DFT results

r2SCAN+D3(BJ) run on Be₂Br₃I in No. 8 finished: volume of the unit cell = 347.6 Å³, number of atoms in the cell = 12, volume per atom = 28.97 Å³
Stillinger-Weber (force field) run on Cd3HgS4 in P-4m2 finished: volume of the unit cell = 199.3 Å³, number of atoms in the cell = 8
PBEsol run on AuNi in Pm-3m finished: unit-cell volume (Z = 1) = 27.26 Å³
PET-OMat-S+D3(BJ) (machine-learned potential) run on CuPt-ordered Ga₂PAs in No. 160 finished: cell volume V (hexagonal axes) = 258.3 Å³, number of formula units Z = 3, volume per atom = 21.52 Å³
SevenNet-l3i5 (machine-learned potential) run on Pd₅Li in No. 65 finished: volume of the conventional unit cell (12 atoms) = 181.5 Å³
PBEsol run on Pt₃Rh₂Al in No. 65 finished: unit-cell volume = 341.9 Å³, number of formula units Z = 4, volume per atom = 14.24 Å³
PBE run on tetragonal LaC2 in I4/mmm finished: conventional cell volume = 102.5 Å³, number of formula units Z = 2
HSE06 run on Si₅CGe₄ in No. 119 finished: cell volume V (20 atoms) = 374.6 Å³
SevenNet-0 (machine-learned potential) run on hexagonal FeGe finished: volume of the unit cell (6 atoms) = 86.48 Å³
r2SCAN run on GdCu₂O₄ in No. 15 finished: unit-cell volume (Z = 4) = 311.4 Å³, volume per atom = 11.12 Å³
SevenNet-l3i5 (machine-learned potential) run on SiGe₃O₈ in No. 65 finished: volume of the conventional unit cell = 222.0 Å³, number of formula units Z = 2
r2SCAN run on Li2PbGeO4 in I-42m finished: conventional cell volume = 193.4 Å³, number of formula units Z = 2